According to r2SCAN+rVV10 shifted to the HSE06 gap, RaFe2Se4 [I4/m, No. 87] has a n(E ⊥ c) at 589 nm of 3.45 and a nc(589 nm) of 3.82.

According to r2SCAN, Ta6CoAl2 [P-62m] (remark: metallic, and in good metals electrons carry most of the heat) has a B/G of 2.02, a compressional wave velocity of 5.03 km/s, a shear-wave speed cs of 2.75 km/s, a vm of 3.06 km/s, a TD of 357 K and a minimal lattice thermal conductivity (k_min) of 0.90 W m-1 K-1.

At the HSE06 + SOC level, SrAg2GeSeS3 [P1] shows a ratio of electrical conductivity to relaxation time at 600 K without doping of 1.4e-05 ×10¹⁸ per Ω m s and a ratio of electrical conductivity to relaxation time at 900 K without doping of 0.0015 ×10¹⁸ per Ω m s.

At the r2SCAN level, Hf2ZrCu6 [P6/mmm] shows a ρλ product along the least favorable axis of 15.9 ×10⁻¹⁶ Ω m².

According to r2SCAN, FePd9Sn2 [P4/mmm, No. 123] has a μ_0M_s of 0.30 T and a spin polarization at the Fermi level of -27 %.

According to r2SCAN+rVV10, Cs2HgSe2 [Pbam, No. 55] (temp. 300 K) has a wavenumber below which vibrational modes carry 50% of the heat current of 21 cm^-1 and a wavenumber below which vibrational modes carry 90% of the heat current of 57 cm^-1.

At the HSE06 level, the P_Hf defect in glassy HfSiO (atomic ratio Hf:Si:O = 16.7:16.7:66.7) (mean across sites) (remark: this method missed its lab check; a learned potential made the glass) shows a vertical CTL (0 → -1) vs. VBM of 4.68 eV, an EC − Et, vertical transition 0 → -1 of 1.27 eV, a vertical CTL (-1 → 0) vs. VBM of 0.74 eV and an EC − Et, vertical transition -1 → 0 of 5.19 eV.

According to r2SCAN, Y3C4 [P4/mnc, No. 128] (temp. 600 K) (remark: metallic, and in good metals electrons carry most of the heat; the lattice part leaves out scattering by electrons, so may be too high) has a lattice thermal conductivity of 1.9 W m-1 K-1, a κL (isotopically pure) of 1.9 W m-1 K-1, a lattice thermal conductivity at a grain size of 100 nm of 1.6 W m-1 K-1, a thermal diffusivity due to phonons of 0.75 mm²/s, a volumetric heat capacity at constant volume of 2.49 MJ/(m³ K) and an anharmonic phonon line width in % of frequency (heat-capacity-weighted average) of 4.3.

At the r2SCAN level, Hf3N2 [R3m, No. 160] shows an ε′(633 nm) of -0.99 and an imaginary part of the dielectric function at 633 nm of 15.

According to LDA, the (100) surface of ScAlGe [Cmcm] (9.8 Å film) has a density of states N(E) averaged over approximately EF ± 0.2 eV of 0.510 states/eV per atom.

At the r2SCAN level, neptunium-237 Mössbauer spectra of MnNpBr6 [R-3, No. 148] shows a chemical isomer shift of neptunium with respect to NpAl2 of 0.00 mm/s.

At the HISS level, CdAl4P4Te [R3m] shows a calculated direct band gap of 2.054 eV.

At the r2SCAN+rVV10 level, Bi2ZnO4 [C2/m, No. 12] shows a distance to the convex hull of 84 meV atom⁻¹, an E_coh of 3.95 eV/atom, a crystal density of 8.77 g cm⁻³ and a DFT+SOC formation energy of -1.236 eV/atom.

According to r2SCAN, Ta2AlB6 [P6/mmm] has an intraband plasma frequency of 6.17 eV, a Fermi velocity vF (rms) of 7.63 ×10⁵ m/s, a λ × ρ0 of 10.3 ×10⁻¹⁶ Ω m², a smallest intraband plasma frequency of 5.95 eV, a ħω_p (max) of 6.28 eV and a ρ0λ along the best axis of 10.1 ×10⁻¹⁶ Ω m².

At the PET-MAD-S 1.6 (machine-learned potential) level, V6MoRh [Cmmm, No. 65] shows a lowest optical-branch frequency at the BZ center (negative for an imaginary mode) of 167.5 cm^-1.

At the PBEsol level, LiInPb2O6 [P-31m, No. 162] (at the lattice parameters of LiGaPb2O6) shows a calculated direct band gap of 0.285 eV.